DFT results

Crystal, Symmetry, Case, Theory, Result
Eu₂H₆Ni, I4/mmm, -, r2SCAN, site moments (Eu) 6.50 μB; site moments (Ni) 0.15 μB
NiSO₃·6H₂O, R3, -, r2SCAN+U+rVV10, effective density of valence states at 300 K 1.1e+21 per cm³; distance to the next valence band of its spin 0.62 eV; distance to the valence top of the other spin 0.01 eV
scheelite-type BiF₄Li (001), -, "outermost layer 2 F, subsurface LiBi, from the bulk band edges", r2SCAN, surface ionization energy 8.39 eV
C₃H₆K₂N₁₀O₄, P1̄, -, r2SCAN+rVV10, hole mass (along a) 3.7 m_e; hole mass (at 13° from the normal to the ac plane) 34 m_e